Computed values

cubic AlCoIrZr (F-43m) was studied in BEEF-vdW, where its conventional cell volume equals 245.0 Å³ and its number of formula units Z equals 4.
Within PET-OMat-S (machine-learned potential), orthorhombic Ni9Pt2Co (Cmmm) is found to have a cell volume V of 280.6 Å³, a number of atoms in the cell of 24 and a volume per atom of 11.69 Å³.
Ca2AuAl7 (P-4m2) was studied in SCAN, where its cell volume (10 atoms) equals 201.9 Å³.
trigonal Ga3AsSb2 (P3m1) was studied in PBEsol, where its cell volume equals 160.3 Å³ and its number of formula units Z equals 1.
rhombohedral BiGaZn2O6 (R3) was studied in SevenNet-0 (machine-learned potential), where its unit cell volume (hexagonal axes) equals 348.5 Å³ and its number of atoms in the cell equals 30.
cubic SnCu3Ba4O9 (Pm-3n) was studied in r2SCAN+U, where its unit cell volume (Z = 2) equals 509.7 Å³.
orthorhombic W3Al (Immm) was studied in EAM (force field), where its unit cell volume (8 atoms) equals 132.0 Å³.
Within r2SCAN, tetragonal Li2TlCsBr4 (I-42m) is found to have a unit-cell volume of 542.5 Å³, a number of formula units Z of 2 and a volume per atom of 33.90 Å³.
SiN (Pbca) was studied in r2SCAN, where its volume of the conventional unit cell (Z = 8) equals 189.0 Å³.
RbMn2AlO6 (P2/m) was studied in r2SCAN+rVV10, where its volume of the conventional unit cell (20 atoms) equals 277.4 Å³.
Within PBE+D3, Mg4Nb2O9 (P-3c1) is found to have a unit cell volume (30 atoms) of 324.0 Å³.
Within PET-OMat-S (machine-learned potential), rhombohedral CoBa2B6O12 (R-3) is found to have a unit cell volume (hexagonal axes) of 755.9 Å³ and a number of formula units Z of 3.